First-principles data

At the r2SCAN+rVV10 level, Ba6PtN (P-31m) shows a total spin moment of 1.33 μB per formula unit.

At the r2SCAN+rVV10 level, CsRb2MnO4 (I-4) (remark: another spin order may be lower) shows a total spin moment of 2.0 μB per formula unit.